DFT results

CdMg4O5 [I4/mmm] / MACE-MPA-0 (machine-learned potential) / unit cell volume: 213.2 Å³ / number of atoms in the cell: 20
Sr5Ta4O15 [P-3m1] / r2SCAN+rVV10 / unit cell volume: 316.6 Å³ / number of atoms in the cell: 24 / volume per atom: 13.19 Å³
NaTlCdS2 [C2/m] / r2SCAN+SOC / unit cell volume: 521.4 Å³ / number of formula units Z: 4 / volume per atom: 26.07 Å³
L12 YPd3 [Pm-3m] / PBEsol / unit cell volume: 66.76 Å³ / number of formula units Z: 1 / volume per atom: 16.69 Å³
Pt6GaAl [P4/mmm] / MACE-MPA-0 (machine-learned potential) / unit cell volume (8 atoms): 121.7 Å³ / volume per atom: 15.21 Å³
Ca2NiRh [Immm] / LDA / unit cell volume (8 atoms): 141.6 Å³ / volume per atom: 17.71 Å³
Al6C3SeS2 [P31m] / PBEsol / unit cell volume (12 atoms): 189.8 Å³ / volume per atom: 15.82 Å³
ThSn [Fm-3m] / r2SCAN+rVV10 / unit cell volume (8 atoms): 261.6 Å³ / volume per atom: 32.70 Å³